PBEsol predicts that PbTaNO2 (P4/mmm) has a unit cell volume of 66.19 Å³ and a number of formula units Z of 1.
MACE-MPA-0+D3(BJ) (machine-learned potential) predicts that In2GaAlP4 (Cm) has a unit cell volume of 367.5 Å³, a number of atoms in the cell of 16 and a volume per atom of 22.97 Å³.
HSE06 gives PdSn2 (Pnnm) a unit cell volume (6 atoms) of 134.4 Å³.
HSE06 gives CuAgZn2 (Fm-3m) a unit cell volume of 233.3 Å³ and a number of atoms in the cell of 16.
PBE predicts that zircon-type yttrium orthoarsenate (I41/amd) has a unit cell volume (24 atoms) of 323.8 Å³.
MACE-MPA-0 (machine-learned potential) gives Hf2Nb2TaTi3C8 (P1) a unit cell volume of 179.4 Å³, a number of atoms in the cell of 16 and a volume per atom of 11.21 Å³.
r²SCAN predicts that Cs2Li3AlO4 (Ibam) has a unit cell volume (40 atoms) of 583.2 Å³.
HSEsol predicts that Ba3Al2P4 (Pnma) has a unit cell volume of 952.9 Å³ and a number of atoms in the cell of 36.